DFT results

At the SevenNet-0+D3(BJ) (machine-learned potential) level, SrGeP2 in I-42d (remark: doubtful: it relaxed to a cell whose proportions differ from the given one's by over 8%) shows a unit cell volume (Z = 4) of 362.8 Å³.

At the r²SCAN+D3(BJ) level, Zn2PF in P-6m2 shows a unit cell volume (4 atoms) of 65.42 Å³.

According to DFT-PBEsol, AuZnAg8La10 in I4/mmm, tetragonal has a unit cell volume of 1049 Å³ and a number of atoms in the cell of 40.

According to DFT-PBEsol, Mg2BiN3 in Cmc21 has a volume of the conventional unit cell (24 atoms) of 346.1 Å³.

According to DFT-PBEsol, AlAuOSe in P4/nmm, tetragonal has a conventional cell volume (8 atoms) of 127.4 Å³.

At the r²SCAN+U level, TiPt3O8 in P-1, triclinic shows a unit cell volume of 315.1 Å³ and a number of formula units Z of 2.

At the r²SCAN+rVV10 level, PbTiO3 in Amm2 shows a unit cell volume of 124.0 Å³, a number of formula units Z of 2 and a volume per atom of 12.40 Å³.

According to DFT (LDA), Rb2Li2SeTe in P4mm has a conventional cell volume (6 atoms) of 163.5 Å³.

According to r²SCAN-L, Sc3GaO in Pmmm has a conventional cell volume of 83.93 Å³ and a number of formula units Z of 1.

At the r²SCAN+SOC level, Cu2Ta in I4/mmm, tetragonal shows a unit cell volume of 82.07 Å³ and a number of formula units Z of 2.

At the PET-OMAD-S (machine-learned potential) level, HfGeSi2O8 in P3, trigonal shows a conventional cell volume (12 atoms) of 225.0 Å³.

At the PBEsol+D3(BJ) level, ZnMgO2 in R3m, rhombohedral shows a unit cell volume (hexagonal axes, 12 atoms) of 139.4 Å³.

At the r²SCAN+D3(BJ) level, C38H22 in P21/c, monoclinic shows a volume of the unit cell of 1224 Å³, a number of formula units Z of 2 and a volume per atom of 10.20 Å³.

At the r²SCAN+SOC level, NbMo2 in Cmme shows a volume of the conventional unit cell (Z = 4) of 196.3 Å³.

At the DFT-r2SCAN level, alpha-quartz GeO2 in P3221 shows a conventional cell volume of 122.2 Å³ and a number of formula units Z of 3.

According to r²SCAN+rVV10, PtPdS4 in C2/m, monoclinic has a cell volume of 236.4 Å³ and a number of atoms in the cell of 12.

At the DFT-PBEsol level, rock salt SrO shows a cell volume V of 134.0 Å³, a number of formula units Z of 4 and a volume per atom of 16.76 Å³.

At the DFT-r2SCAN level, BiCaTlO4 in Imma, orthorhombic shows a unit cell volume (Z = 4) of 464.2 Å³.

According to DFT-r2SCAN, Rh2Mg2Ge in P4/mbm, tetragonal has a cell volume V (10 atoms) of 165.0 Å³ and a volume per atom of 16.50 Å³.

According to SevenNet-0 (machine-learned potential), AlTa2Zr3C2 in P3m1, trigonal has a unit cell volume of 136.2 Å³, a number of formula units Z of 1 and a volume per atom of 17.02 Å³.

At the DFT (LDA) level, In2PtLi in Fm-3m, cubic shows a cell volume (16 atoms) of 266.8 Å³ and a volume per atom of 16.67 Å³.

At the DFT-r2SCAN level, WMo3 in Fm-3m, cubic shows a cell volume of 251.4 Å³, a number of atoms in the cell of 16 and a volume per atom of 15.71 Å³.

At the r²SCAN-L level, PtMoNb2 in P4/mmm, tetragonal shows a unit cell volume (4 atoms) of 67.54 Å³ and a volume per atom of 16.89 Å³.

According to PET-OMAD-S (machine-learned potential), B8 BaO has a unit-cell volume of 80.59 Å³ and a number of formula units Z of 2.